DFT results

Formula & Space group & Theory & Result \\
\hline
LaRuPtGe2 & P4/nmm & r2SCAN meta-GGA & elastic constant (C11) 230 GPa; elastic constant (C12) 98.2 GPa; elastic constant (C13) 107 GPa; elastic constant (C33) 188 GPa; elastic constant (C44) 49.5 GPa; elastic constant (C66) 55.4 GPa \\
C$_{10}$H$_{16}$ClN & #4 & r2SCAN+rVV10 & elastic constant (C44) 3.9 GPa; elastic constant (C55) 3.2 GPa; elastic constant (C66) 3.5 GPa; elastic constant (C15) 0.8 GPa; elastic constant (C25) -0.3 GPa; elastic constant (C35) -2.1 GPa \\
CrMoAs$_4$ & #8 & r2SCAN meta-GGA & elastic constant (C44) 94.5 GPa; elastic constant (C55) 86.3 GPa; elastic constant (C66) 74.6 GPa; elastic constant (C15) 1.7 GPa; elastic constant (C25) 13.2 GPa; elastic constant (C35) -3.1 GPa \\
Ag2ZnCoF6 & P21/c & r2SCAN+U & elastic constant (C11) 139 GPa; elastic constant (C12) 87.6 GPa; elastic constant (C13) 89.0 GPa; elastic constant (C22) 130 GPa; elastic constant (C23) 71.8 GPa; elastic constant (C33) 136 GPa \\
Al$_2$NbTi$_3$C$_2$ & #156 & r2SCAN meta-GGA & elastic constant (C11) 334 GPa; elastic constant (C12) 76.4 GPa; elastic constant (C13) 75.4 GPa; elastic constant (C33) 297 GPa; elastic constant (C44) 126 GPa; elastic constant (C14) -4.4 GPa \\
W$_2$AgErO$_8$ & #12 & r2SCAN meta-GGA & elastic constant (C44) 28.2 GPa; elastic constant (C55) 61.0 GPa; elastic constant (C66) 49.5 GPa; elastic constant (C15) 11.2 GPa; elastic constant (C25) 10.5 GPa; elastic constant (C35) 3.2 GPa \\
Sn$_3$Pd$_4$Ge & #6 & r2SCAN meta-GGA & elastic constant (C46) 3.2 GPa \\
AgBSe2 & P-1 & r2SCAN+rVV10 & elastic constant (C45) -0.2 GPa; elastic constant (C46) -0.8 GPa; elastic constant (C56) -2.0 GPa \\
HfTiO4 & P-1 & r2SCAN meta-GGA & elastic constant (C44) 57.2 GPa; elastic constant (C55) 75.8 GPa; elastic constant (C66) 97.1 GPa; elastic constant (C14) 27.2 GPa; elastic constant (C15) 32.0 GPa; elastic constant (C16) -12.2 GPa \\
PtPdSr$_2$ & #11 & r2SCAN meta-GGA & elastic constant (C46) 1.1 GPa \\
Mn$_5$MoV$_4$ & #123 & r2SCAN meta-GGA & elastic constant (C11) 176 GPa; elastic constant (C12) 41.2 GPa; elastic constant (C13) 61.0 GPa; elastic constant (C33) 202 GPa; elastic constant (C44) 77.8 GPa; elastic constant (C66) 79.8 GPa \\
Ga$_2$Rh$_4$CrMg & #123 & r2SCAN meta-GGA & elastic constant (C11) 331 GPa; elastic constant (C12) 98.0 GPa; elastic constant (C13) 142 GPa; elastic constant (C33) 286 GPa; elastic constant (C44) 118 GPa; elastic constant (C66) 72.0 GPa \\
Pd$_2$BaGe & #59 & r2SCAN meta-GGA & elastic constant (C44) 10.5 GPa; elastic constant (C55) 6.4 GPa; elastic constant (C66) 31.5 GPa \\
Bi$_2$Pd$_5$Sb$_2$ & #12 & r2SCAN meta-GGA & elastic constant (C46) -9.4 GPa \\
RePbO$_4$Cl & #31 & r2SCAN meta-GGA & elastic constant (C44) 19.2 GPa; elastic constant (C55) 14.3 GPa; elastic constant (C66) 9.6 GPa \\
KH$_2$PO$_3$S & #8 & r2SCAN meta-GGA & elastic constant (C44) 11.0 GPa; elastic constant (C55) 15.8 GPa; elastic constant (C66) 24.0 GPa; elastic constant (C15) 1.5 GPa; elastic constant (C25) -3.3 GPa; elastic constant (C35) 3.3 GPa \\